First-principles data

Calculations on a missing selenium atom in cristobalite-like germanium diselenide in No. 122 (at the defect's most favorable μ limit) with r2SCAN+rVV10 with HSE06 band edges yield an E_f(q = +2, E_F = E_VBM) of 0.73 eV, an E_f(q = +1, E_F = E_VBM) of 1.51 eV, an E_f(q = 0, E_F = E_VBM) of 1.06 eV, an E_f(q = -1, E_F = E_VBM) of 2.43 eV and an E_f(q = -2, E_F = E_VBM) of 3.98 eV.

With r2SCAN, we obtain for a (0 0 1)-oriented surface of tetragonal YPt3B in No. 99 (terminated by 2 Pt over B) an electron work function of 5.3 eV.

Calculations on rhombohedral NaHF2(01-12)/monoclinic BiVO4(010) with r2SCAN+rVV10 yield a work of separation W_sep of 0.486 J/m², a smallest cross-interface atomic separation of 2.35 Å and an interface dipole of -1.25 eV.

With r2SCAN, we obtain for orthorhombic Ca2Au5Zn5 in No. 47 a V/N of 19 Å³ per atom.

With HSE06, we obtain for a defect pair of a phosphorus dopant on a silicon site and a boron dopant on a silicon site in orthorhombic disilicon dinitride oxide in No. 36 a metastable (0/-) charge transition level above the VBM of 6.14 eV, a metastable (0/-) charge transition level below the CBM of 0.47 eV, a metastable (-/2-) charge transition level above the VBM of 4.43 eV and a metastable (-/2-) charge transition level below the CBM of 2.18 eV.

With PBEsol, we obtain for hexagonal MgScAu2 in No. 194 a DOS within ~0.4 eV of E_F of 0.560 states/eV per atom.

With r2SCAN+D4, we obtain for orthorhombic nitrogen in No. 20 (at 1.5 GPa) a median of the optical transition energies of 11.84 eV.

With r2SCAN+rVV10, we obtain for SiC4 glass (density 3.013 g/cm³) (remark: a learned potential made the glass) a Young's modulus E of 408.967 GPa, a mean coordination number of 3.743, an avg. bond length of 1.692 Å, a formation energy E_f of 0.569 eV/atom and a p of 6.424 GPa.

With r2SCAN+rVV10, we obtain for triclinic C8H8HoNO9 in No. 2 a conduction-band mass along the layers of 4.2 m0, a m_e* (DOS) of 3.5 m0, a conduction-band effective DOS at 300 K of 1.7e+20 per cm³, an energy separation to the next conduction band of 0.14 eV, a hole effective mass of 17 m0 and an in-plane effective mass of holes of 46 m0.

With HSE06, we obtain for monoclinic Ba3Zn2Sn4 in No. 12 a V/N of 33 Å³ per atom.

Calculations on rhombohedral Cs4BeSb2 in No. 166 with LAK yield a computed band-gap energy of 1.3 eV.

With r2SCAN, we obtain for orthorhombic SrZnGa2Sn in No. 44 an unscreened intraband plasma energy of 4.07 eV, a smallest eigenvalue of the unscreened plasma frequency tensor of 2.40 eV, a lowest plasmon energy of 12.65 eV, a plasmonic quality factor −ε_1/ε_2 at 633 nm of 0.00, a solar absorptance of an opaque sample of 37 % and a luminous transmittance of a 10 nm thick film of 19 %.